Simulation summary

According to DFT (r2SCAN), Hf2Co3Al (P63/mmc, #194) (remark: the magnetic order is undecided) has a maximum local magnetic moment of 0.49 μ_B, a magnetization of 0.00 T, an abs(P(EF)) of 0.00 % and an energy change from FM to the most stable non-FM ordering of -1 meV per magnetic atom.
According to r2SCANh, Rb4FeCrO8 (P21/m, #11) (remark: the magnetic order is undecided) has a maximum local magnetic moment of 1.37 μ_B, a magnetization of 0.09 T and an energy change from FM to the most stable non-FM ordering of -1 meV per magnetic atom.
According to DFT (r2SCAN), Ti6Mn5Al (Immm, #71) has a maximum local magnetic moment of 2.85 μ_B, a magnetization of 0.32 T, an abs(P(EF)) of 65 % and an energy change from FM to the most stable non-FM ordering of 61 meV per magnetic atom.
At the DFT (r2SCAN) level, V3Rh5 (Amm2, #38) shows a maximum local magnetic moment of 1.34 μ_B, a magnetization of 0.00 T, an abs(P(EF)) of 0.00 % and an energy change from FM to the most stable non-FM ordering of -32 meV per magnetic atom.